First-principles data

Formula & Symmetry & System & Theory & Remark & Result \\
\hline
Al4BaSe7 & Pc, no. 7 & T/K = 300 & r2SCAN+rVV10 & - & cubic forces at classical thermal displacements percent of harmonic 17; four phonon percent of heat carrying phonons scattering 18; tunnelling percent of conductivity 43 \\
GeSe2Zn & P3m1, no. 156 & - & HSE06 + SOC & - & undoped Seebeck coefficient with scattering by density of states (900 K) -550 μV/K \\
NiAs-type IrSn & P63/mmc & - & r2SCAN & - & density of states within about 0.2 eV of the Fermi level 0.374 states/eV per atom; mean Fermi velocity 8.183 10⁵ m/s \\
F4PuRb & Pnma, no. 62 & - & r2SCAN & - & formation energy -3.78 eV per atom \\
Ca2(PO4)Cl & Pbcm & - & r2SCAN & - & isochoric specific heat at 298 K 0.695 J/(g K) \\
BaCF2O3Zn & P6_3/m, no. 176 & missing fluorine atom & r2SCAN with HSE06 band edges & further charges may be stable & zero phonon line (hole capture at charge -1) 5.07 eV; relaxation energy (hole capture at charge -1) 1.84 eV; mean phonon energy (hole capture at charge -1) 46 meV; lower bound on the Huang Rhys factor (hole capture at charge -1) 39.7; classical barrier to nonradiative capture (hole capture at charge -1) 1.42 eV; emission peak if radiative (hole capture at charge -1) 3.23 eV \\
LaVSi3 & P63/mmc & - & r2SCAN & - & log moment slope with log volume 3.69; hydrostatic bulk modulus 93.8 GPa \\
BBe2HO4 & Pbca, no. 61 & - & r2SCAN & - & elastic constant (C44) 71.8 GPa; elastic constant (C55) 91.8 GPa; elastic constant (C66) 50.8 GPa \\
InSSiTe2 & C2, no. 5 & - & r2SCAN+D3(BJ) & - & lattice constant a 6.821 Å; lattice constant b 11.70 Å; lattice constant c 7.103 Å; density 5.042 g/cm³; mean distance to the nearest neighbour 2.406 Å; β of the conventional cell 91.56 ° \\
P3Rb2 & Fmmm, no. 69 & valence-band holes & HSE06 + SOC & - & highest power factor over relaxation time (300 K) 3.8 ×10¹⁰ W/(m K² s); highest power factor over relaxation time (600 K) 10 ×10¹⁰ W/(m K² s); highest power factor over relaxation time (900 K) 16 ×10¹⁰ W/(m K² s) \\
P6_3/mcm Y5Si3(0001)/P6_3/mmc InSe(0001) stack & - & - & r2SCAN+rVV10 & - & shortest distance across 2.81 Å; interface dipole -2.90 eV \\
CoO4V2 & I4_1/amd, no. 141 & - & r2SCAN+U & - & formation energy -2.21 eV per atom \\
C14H10P4 & P-1, no. 2 & - & rVV10 & - & bulk modulus 13 GPa \\
As2Fe2Sr & I4/mmm, no. 139 & - & r2SCAN & - & rms displacement at 298 K (Sr, c) 0.121 Å; rms displacement at 298 K (Sr, perpendicular to c) 0.101 Å; rms displacement at 298 K (Fe, c) 0.102 Å; rms displacement at 298 K (Fe, perpendicular to c) 0.089 Å; rms displacement at 298 K (As, c) 0.095 Å; rms displacement at 298 K (As, perpendicular to c) 0.092 Å \\
N2S2Sn & C2/m, no. 12 & - & r2SCAN+rVV10 & - & energy above hull 11 meV/atom; cohesive energy 4.16 eV/atom; density 3.18 g/cm³; formation energy with spin-orbit coupling -0.317 eV/atom \\
ScZr4Ti & P-1 & - & r2SCAN & - & mean Bader charge (Sc) 1.11 e; mean Bader charge (Zr) -0.29 e; mean Bader charge (Ti) 0.05 e \\